Calculations on monoclinic elemental bismuth (Bi) [C2/m] with PBEsol yield a unit-cell volume of 130.9 Å³ and a number of atoms in the cell of 4.

Calculations on hexagonal GaHf₂N [P6₃/mmc] with PBEsol yield a unit-cell volume of 121.0 Å³, a number of atoms in the cell of 8 and a volume per atom of 15.12 Å³.

Calculations on Cs2Ga2P2O [C2/m] with PBEsol yield a unit-cell volume (Z = 2) of 339.9 Å³.

Calculations on Sr3Cr2O6 [I4/mmm] with r²SCAN+U yield a unit-cell volume (Z = 2) of 301.0 Å³.

Calculations on Ru3Ni [Pmm2] with r²SCAN yield a unit-cell volume of 51.56 Å³, a number of atoms in the cell of 4 and a volume per atom of 12.89 Å³.

With r²SCAN, we obtain for tetragonal YSbO₄ [I4₁/amd] a unit-cell volume (Z = 4) of 352.7 Å³.

With MACE-MPA-0 (machine-learned potential), we obtain for A-neodymium sesquioxide a unit-cell volume (Z = 1) of 78.14 Å³.

Calculations on monoclinic AsP₃ [Pm] with rVV10 yield a unit-cell volume (Z = 1) of 83.74 Å³.

With r²SCAN, we obtain for hexagonal GaCuSr [P-6m2] a unit-cell volume (Z = 1) of 71.13 Å³ and a volume per atom of 23.71 Å³.

Calculations on tetragonal GaBe₂LiTe₄ [I-42m] with HSEsol yield a unit-cell volume of 399.0 Å³ and a number of formula units Z of 2.

Calculations on tetragonal Na₂FrAsS₄ [I-42m] with SCAN yield a unit-cell volume of 460.8 Å³ and a number of formula units Z of 2.

With r²SCAN, we obtain for monoclinic CuNbTe₂ [P2₁/m] a unit-cell volume (Z = 2) of 181.3 Å³.

Calculations on rhombohedral ScLa₃O₆ [R3] with SevenNet-0 (machine-learned potential) yield a unit-cell volume (hexagonal axes, Z = 3) of 483.2 Å³.

With r²SCAN+rVV10, we obtain for trigonal Al₃BiTe₆ [P-31c] a unit-cell volume (20 atoms) of 866.0 Å³.

Calculations on tetragonal CrW₂O₉ [P4/mmm] with PET-OMat-S (machine-learned potential) yield a unit-cell volume of 168.5 Å³ and a number of atoms in the cell of 12.

With PBEsol, we obtain for tetragonal Ta₂Si₃C₄Ge [I-4m2] a unit-cell volume of 270.4 Å³, a number of formula units Z of 2 and a volume per atom of 13.52 Å³.

With r²SCAN, we obtain for monoclinic In₅Hg₄Te [C2/m] a unit-cell volume (Z = 2) of 557.6 Å³.

Calculations on Cs2CuBr2Cl2 [Cmce] with r²SCAN+rVV10 yield a unit-cell volume (Z = 4) of 917.3 Å³ and a volume per atom of 32.76 Å³.

With PBEsol, we obtain for tetragonal FeMnH₂ [P4/mmm] a unit-cell volume (4 atoms) of 24.04 Å³.

With r²SCAN, we obtain for rhombohedral Mo₂W₂Nb₃ [R-3m] a unit-cell volume (hexagonal axes, 21 atoms) of 347.6 Å³.

With MACE-MPA-0 (machine-learned potential), we obtain for cristobalite-type boron orthophosphate [I-4] a unit-cell volume of 132.9 Å³, a number of formula units Z of 2 and a volume per atom of 11.07 Å³.

Calculations on cubic Co₃CaB [Pm-3m] with PBEsol yield a unit-cell volume (Z = 1) of 59.94 Å³ and a volume per atom of 11.99 Å³.

With WC, we obtain for monoclinic GaAl₃Os₂ [C2] a unit-cell volume of 168.0 Å³, a number of formula units Z of 2 and a volume per atom of 14.00 Å³.

With PBE, we obtain for cubic MnCs₂Cl₆ [Fm-3m] a unit-cell volume of 1164 Å³ and a number of formula units Z of 4.